First-principles data

We ran r²SCAN on Bi2TiHf2 in Cmc21 and found that its V_zz(Ti) is -4.73 ×10²¹ V/m², its (V_xx − V_yy)/V_zz at the Ti site is 0.53, its absolute value of the nuclear quadrupole coupling constant of titanium is 28.3 MHz and its highest nuclear quadrupole resonance frequency of titanium is 5.88 MHz.
We ran r²SCAN on HfCe2Ca3P6 in C2/m and found that its V_zz(Hf) is 1.38 ×10²¹ V/m², its (V_xx − V_yy)/V_zz at the Hf site is 0.34, its absolute value of the nuclear quadrupole coupling constant of hafnium is 112 MHz and its highest nuclear quadrupole resonance frequency of hafnium is 23.8 MHz.